DFT results

Calculations on tetragonal Mo$_2$IrB$_2$ [P4/mbm, #127] with r2SCAN yield a planar-surface α$_s$ of 42 %, a localized surface plasmon resonance quality factor −ε$_1$/ε$_2$ at 633 nm of 0.00, a power reflection coefficient at 633 nm of 54 %, a T$_{vis}$ (daylight, 10 nm thick film) of 15 %, an absolute reflectance anisotropy between polarizations at 633 nm of 12 points and a mean interband contribution to Im ε between 800 and 2500 nm of 41.9.

With r2SCAN+U+V, we obtain for tetragonal CsFe$_2$OCl$_5$ [P4/mmm, #123] (element: Fe) a mean r2SCAN linear-response U of 5.14 eV and a mean extended Hubbard parameter V for metal–ligand pairs (r2SCAN, linear response) of 0.56 eV.

As measured, CdSe (P63mc) has a bulk modulus of 53.2 GPa (ultrasonics). Calculations on cadmoselite (CdSe) with Stillinger-Weber (force field) yield a bulk modulus B$_0$ of 54 GPa.

Calculations on rhombohedral SrCdAsH [R$\bar{3}$m, #166] with r2SCANh yield an atomic volume of 22.7 Å^3/atom.

Calculations on orthorhombic Cs$_4$PbMnTe$_4$ [I222, #23] with PBE yield a density of 4.43 g cm⁻³, an energy above the convex hull of competing phases of 1 meV atom⁻¹ and an atomization energy per atom of 2.74 eV/atom.

With linear response in PBEsol, we obtain for CaPdBi [F-43m] an electron-phonon interaction constant λ of 0.45.

Calculations on BaCaZrNbO6 [Amm2] (2 + 2 superlattice) with PBE yield a density of states within about 0.4 eV of the Fermi energy of 0.147 states/eV per atom.

With HSE06, we obtain for orthorhombic Li$_2$SnSe$_3$ [Imm2, #44] a calculated band gap of 1.94 eV.